Compound & Symmetry & Functional & Remark & Result \\
\hline
UN (uranium nitride) & Fm$\bar{3}$m & LDA (VWN) & - & net moment 0.95 μB per formula unit \\
AsPSe3 & Pnn2 & r2SCAN+D4 & - & magnetic moment 0.00 μB per formula unit \\
RbCdPdF$_6$ (rubidium cadmium palladium fluoride) & Imma & DFT (r2SCAN) & - & magnetic moment per formula unit 0.00 μB \\
FeZrF7 & P21 & r2SCAN+U+rVV10 & - & net moment 0.00 μB per formula unit \\
GdTa$_3$O$_9$ (gadolinium tantalum oxide) & P2$_1$/m & DFT (r2SCAN) & the magnetic order is undecided & net moment 0.00 μB/formula unit \\
SrCr2F6 & P-31m & DFT (PBEsol) & another spin order may be lower & net magnetic moment 8.00 μB/formula unit \\
NaTlCl$_2$ (sodium thallium chloride) & P6$_3$/mmc & r2SCAN+rVV10 & - & magnetic moment 0.00 μB per formula unit \\
ZnRh$_2$O$_4$ (zinc rhodium oxide) & Fd$\bar{3}$m & DFT (PBE) & - & total spin moment per formula unit 0.00 μB \\
RuIr$_3$ intermetallic & R$\bar{3}$m & DFT (r2SCAN) & - & magnetic moment 0.00 μB/formula unit \\
LuMnPb$_4$ intermetallic & P2/m & DFT (PBE) & - & net moment per formula unit 0.01 μB \\
BaTiRuO6 & P312 & DFT (PBEsol) & other calculations of this phase find no net moment & total spin moment per formula unit 2.00 μB \\
zircon-type LuPO4 & I41/amd & DFT (r2SCAN) & - & total magnetic moment 0.00 μB/formula unit \\
Na$_3$MgHgSbO$_6$ & C2 & DFT (r2SCAN) & - & magnetic moment 0.00 μB/formula unit \\
LiCrGe2O6 & P21/c & r2SCAN+U & - & magnetic moment 3.0 μB/formula unit \\
CaNi$_4$O$_8$ (calcium nickel oxide) & R$\bar{3}$m & hybrid DFT (HSE06) & other calculations of this phase find no net moment & net moment per formula unit 2.00 μB \\
NaTiSSe & Pmm2 & hybrid DFT (HSE06) & another spin order may be lower & magnetic moment 1.0 μB/formula unit \\
Ac2CuSbSe5 & Pnma & r2SCAN+rVV10 & - & total spin moment per formula unit 0.00 μB \\
SrMo$_2$O$_6$ (strontium molybdenum oxide) & P1 & DFT (r2SCAN) & - & total magnetic moment 0.01 μB/formula unit \\
ScCoAl$_2$ intermetallic & Cmcm & DFT (r2SCAN) & - & total magnetic moment 0.00 μB per formula unit \\
BiTaO2F4 & Pnma & DFT (r2SCAN) & - & magnetic moment 0.00 μB per formula unit \\
Rb$_4$Cu$_2$HgO$_4$ (rubidium copper mercury oxide) & Pmna & r2SCAN+U & - & total spin moment 0.00 μB/formula unit \\
orthorhombic lanthanum titanium trioxide & Pnma & r2SCAN+rVV10 & - & total magnetic moment 0.00 μB/formula unit \\
Fe$_5$S$_4$ (iron sulfide) & I4/m & DFT (r2SCAN) & another spin order may be lower & net magnetic moment 17.01 μB/formula unit \\
Ti$_2$VCoIr$_2$Al$_2$ & P$\bar{4}$m2 & DFT (r2SCAN) & - & magnetic moment per formula unit 4.0 μB \\